First-principles data

With phonons alone in PBEsol, at 300 K, we obtain for monoclinic Sr3Ni4As4 [C2/m] (remark: relaxed again into space group Immm) an electron mean free path at 300 K of 3.0 nm.